{"compound": "NbMoH2", "space_group": "P-6m2", "method": "r²SCAN", "volume of the conventional unit cell [Å³]": 37.52, "number of formula units Z": 1}
{"compound": "Cu6SbSn", "space_group": "P4/mmm", "method": "SevenNet-l3i5 (machine-learned potential)", "conventional cell volume (Z = 1) [Å³]": 116.9, "volume per atom [Å³]": 14.61}
{"compound": "TiRuPtAl", "space_group": "F-43m", "method": "DFT-LDA", "cell volume V (Z = 4) [Å³]": 221.8}
{"compound": "MgSnAsP", "space_group": "I212121", "method": "r2SCAN+rVV10", "cell volume V (Z = 4) [Å³]": 416.3}